wurtzite MnSe; DFT-r2SCAN; avg. spin mag. moment per Mn (own + induced): 4.82 μ_B